Computed values

With r²SCAN, we obtain for Sc2Pt4Si3 (space group Cmce, #64) a Sc 3d contribution to N(EF) in states per eV per Sc atom of 0.55, a Pt 5d contribution to N(EF) in states per eV per Pt atom of 0.14 and a Si 3p contribution to N(EF) in states per eV per Si atom of 0.21.
Experimentally, ZnIn2Se4 (defect chalcopyrite, I-4) has a density of 5.44 g/cm³. With r2SCAN+rVV10, we obtain for ZnIn2Se4 (space group P-42m) an E_above_hull of 0.0 meV per atom, an E_coh of 3.28 eV/atom and a density of 5.40 g/cm³.